Calculated properties

InBP2 in No. 160 was studied in MACE-MPA-0 (machine-learned potential), where its volume of the unit cell (hexagonal axes) equals 219.3 Å³ and its number of formula units Z equals 3.
ZrGeO4 in Cmmm was studied in r2SCAN+D3(BJ)-ATM, where its volume of the conventional unit cell equals 132.8 Å³ and its number of atoms in the cell equals 12.
β-GaAlO3 in No. 12 was studied in MACE-MPA-0+D3(BJ) (machine-learned potential), where its cell volume V equals 199.3 Å³ and its number of atoms in the cell equals 20.
Within PET-OMAD-S (machine-learned potential), NaBiS2 in R-3m is found to have a unit cell volume (hexagonal axes) of 358.8 Å³ and a number of atoms in the cell of 12.
PbCd(CO3)2 in R-3 was studied in r²SCAN, where its cell volume V (hexagonal axes, 30 atoms) equals 391.5 Å³.
Within GGA-PBE, PbZn2Sb in No. 6 is found to have a unit cell volume (Z = 1) of 93.23 Å³.
Within PET-OMat-S (machine-learned potential), Cd2BaLi2Si2 in No. 12 is found to have a unit cell volume (14 atoms) of 316.1 Å³.
Within PET-MAD-S 1.6+D3(BJ) (machine-learned potential), InTeF in No. 2 is found to have a volume of the unit cell (6 atoms) of 153.6 Å³.